Computed values

Formula	Symmetry	Case	Theory	Remark	Result
Hf3AlN	Cmcm	-	DFT (r2SCAN)	-	RMS atomic displacement (Hf, a axis, 298 K) 0.057 angstrom; r.m.s. amplitude of vibration of hafnium parallel to the b axis at 298 K 0.060 angstrom; rms displacement of Hf along c at 298 K 0.059 angstrom; RMS atomic displacement (Al, a axis, 298 K) 0.080 angstrom; r.m.s. amplitude of vibration of aluminum parallel to the b axis at 298 K 0.068 angstrom; rms displacement of Al along c at 298 K 0.065 angstrom
SrSc2F8	C2/m	-	DFT (r2SCAN)	-	convex hull distance ΔE_hull 13 meV/atom; cohesive energy 5.79 eV/atom; density 4.31 g cm⁻³
Y2ScPtAu2In3	Amm2	-	DFT (r2SCAN)	-	wavelength at the reflectance minimum 440 nm; reflectance at the dip 45 %
CdAl2SeS3	P1	at 600 K	DFT (r2SCAN)	-	κ_ph 3.0 W m-1 K-1; lattice thermal conductivity κ_pure of isotopically pure material 3.0 W m-1 K-1; lattice thermal conductivity of a polycrystal with 100 nm grains 1.7 W m-1 K-1; lattice thermal diffusivity α_L 1.7 mm²/s; constant-volume heat capacity 1.70 MJ/(m³ K); heat-capacity-weighted anharmonic linewidth (% of frequency) 2.9
Na2CePaSe4	P2/m	-	r2SCAN+rVV10	-	net magnetic moment μ 0.38 μB/atom
Li3VF6	C2/c	-	r2SCAN+U	-	convex hull distance ΔE_hull 0.0 meV/atom; density 3.02 g cm⁻³
Ga4PN2Sb	R3m	-	hybrid DFT (HSE06)	doubtful: the cells may differ in a second way, such as a distortion that only some of them made, so their differences needn't come from the stated change	DOS near E_F (about ±0.2 eV) 0.166 states/eV per atom
Cs2SnS3	C2/m	-	r2SCAN+rVV10	-	maximum phonon frequency 412 1/cm; maximum ω_LO(Γ) 412 1/cm; DOS-weighted average phonon frequency ω_av 142 1/cm; first-moment Debye temperature 272 K; maximum phonon gap 79 1/cm; zero-point energy 26.4 meV/atom
La12Al5Sn	Immm	-	DFT (r2SCAN)	-	Fermi-level density of states g(E_F) in the presence of SOC 0.86 per eV per atom
MgNiPtIn	F-43m	-	DFT (r2SCAN)	-	E_form -0.47 eV/atom
CoNi3Si8	Pm-3m	interstitial H	DFT (r2SCAN)	-	change in total magnetization of the cell upon insertion of one H atom 0.00 μ_B
Cu2CaGeS4	I-42m	-	PET-OMAD-S (machine-learned potential)	-	average volume per atom 19.8 Å3/atom